Calculated properties

nickel orthophosphate (P-1) was studied in r²SCAN+U, where its convex hull distance ΔE_hull equals 52 meV atom⁻¹ and its crystal density equals 4.28 g cm⁻³.